Simulation summary

crystal  symmetry  case  measured  theory  remark  formation energy [eV per atom]
Ni2RhSi6  I4/mmm, no. 139  -  -  r2SCAN  -  -0.43
PuFe2Si2  C2/m, no. 12  -  -  r2SCAN  -  -0.44
Mg3BiSb  P-1, no. 2  -  -  r2SCAN+rVV10  -  -0.38
LiPrS2  R-3m, no. 166  -  -  MACE-MPA-0 (machine-learned potential)  -  -1.77
BeGaSiN3  C222, no. 21  -  -  r2SCAN  -  -1.10
CaCe2NdAl3SiO12  C2/c, no. 15  -  -  r2SCAN+U  -  -3.56
Cd2In2BiSbSe2  Pm, no. 6  2/2 superlattice  -  r2SCAN  -  -0.41
Ca2Cu12Zn5  R-3m  -  -  r2SCAN  -  -0.12
tetradymite-type Bi2Te2Se  R-3m  -  formation enthalpy = -112 kJ/mol  r2SCAN+rVV10  -  -0.34
CsBiS2  R-3m, no. 166  -  -  r2SCAN  -  -0.90
AgInS2  Pna21, no. 33  -  -  r2SCAN+D4  -  -0.63
Ni2W2SiO10  Cc, no. 9  -  -  r2SCAN+U  -  -2.12
Sc4AlC2Pb  P-6m2, no. 187  -  -  PBEsol  -  -0.57
HfNbSn2S8  Pm, no. 6  -  -  LDA  doubtful: it includes the strain energy of another functional's geometry  -0.92
C7H5BrO2  P21, no. 4  -  -  HSE06+D3(BJ)  doubtful: it includes the strain energy of another functional's geometry  -0.21
MnCo2  I4/mmm, no. 139  -  -  r2SCAN  -  -0.14
ordered Ru3Al2.5Ga1.5  Pm, no. 6  -  -  r2SCAN  -  -0.46
EuPdTeO6  P312, no. 149  -  -  r2SCAN  -  -1.57
SnPbHg6Se6Te2  Pm, no. 6  -  -  r2SCAN  doubtful: it includes the strain energy of another functional's geometry  -0.18
LuSc3Hf2C4  C2  -  -  r2SCAN  -  -0.73
K2MgNp3O12  P-1, no. 2  -  -  r2SCAN+U  -  -2.62
Fe2TiAl  P4/mmm  -  -  r2SCAN  -  -0.21
Li2ZnGeS4  I-42m, no. 121  -  -  r2SCAN+D3(BJ)-ATM  -  -1.09
Ga2Sn2O7(N2O)  P21, no. 4  -  -  r2SCAN+rVV10  -  -1.54